At the HSE06 level, rhombohedral InGa3P3As(11-20) (R3m) (4.0 Å thin film) shows a mean nearest-neighbor separation of 2.336 Å, a film thickness t from the outermost nuclear positions of 2.968 Å and a minimum interatomic distance of 2.285 Å.